First-principles data

Task: estimate the r2SCAN+rVV10 result for C$_{18}$H$_{18}$N$_4$O$_4$ (#2).
Answer: nearest neighbours (C–H) 1.08 Å, nearest neighbours (O–N) 1.23 Å, nearest neighbours (C–N) 1.27 Å and nearest neighbours (C–C) 1.38 Å

Task: estimate the r2SCAN+rVV10 result for AgMnRb$_2$S$_4$ (#70).
Answer: nearest neighbours (Mn–S) 2.14 Å, nearest neighbours (Ag–S) 2.48 Å and nearest neighbours (Rb–S) 3.31 Å

Q: What does r2SCAN+U give for Cu$_2$Mn$_3$O$_{24}$P$_6$Ti (#1)?
A: The nearest neighbours (P–O) is 1.49 Å, the nearest neighbours (Mn–O) is 1.83 Å, the nearest neighbours (Ti–O) is 1.85 Å and the nearest neighbours (Cu–O) is 1.95 Å.

Task: estimate the DFT-r2SCAN result for INaO$_3$ (#173).
Answer: nearest neighbours (I–O) 1.81 Å and nearest neighbours (Na–O) 2.33 Å

Task: estimate the DFT-r2SCAN result for RuTa$_3$Ti$_2$ (#194).
Answer: nearest neighbours (Ta–Ru) 2.60 Å and nearest neighbours (Ti–Ta) 2.99 Å

Q: What does DFT-r2SCAN give for O$_3$SiSn (#13)?
A: The nearest neighbours (Si–O) is 1.59 Å and the nearest neighbours (Sn–O) is 2.06 Å.

Q: What does DFT-r2SCAN give for O$_2$Zr (#29)?
A: The nearest neighbours (Zr–O) is 2.04 Å.

Task: estimate the r2SCAN+U result for Br$_6$LiNp (#148).
Answer: nearest neighbours (Np–Br) 2.70 Å and nearest neighbours (Li–Br) 2.78 Å